CsYSe₂O₈ (P-3) by r2SCAN meta-GGA -> energy offset between the first and second valence bands 0.00 eV
AlMn₆Ta₅ (Immm) by r2SCAN meta-GGA -> plasma energy ħω_p 2.72 eV, square root of the mean-square Fermi velocity 2.54 ×10⁵ m/s, product of electrical resistivity ρ and carrier mean free path λ 19.8 ×10⁻¹⁶ Ω m², minimum plasma energy ħω_p 2.19 eV, largest principal value of ω_p 3.01 eV, resistivity–mean free path product along the best axis 16.1 ×10⁻¹⁶ Ω m²
Pt₃Ba₆Sb (P2₁/m) by r2SCAN meta-GGA -> formation enthalpy -0.89 eV atom⁻¹
Sc₅CuS₈ (F-43m), mobile holes (h⁺) by HSE06 + SOC -> maximum S²σ/τ at 300 K 17 ×10¹⁰ W/(m K² s), maximum S²σ/τ at 600 K 35 ×10¹⁰ W/(m K² s), maximum S²σ/τ at 900 K 42 ×10¹⁰ W/(m K² s)
TiCr2SiC4 (P3m1) by HSE06 hybrid DFT -> volume 10.7 Å³/atom
CoTiGe (P-62m) by DFT (PBEsol) -> volume 13.3 Å³/atom
Pb₃Si₄Ge (Pm) by HSE06 hybrid DFT -> formation enthalpy 0.33 eV atom⁻¹
CrTl₄Br₆ (P4/mnc) by r2SCAN+U+rVV10 -> mean local plus induced spin moment per Cr atom 4 μ_B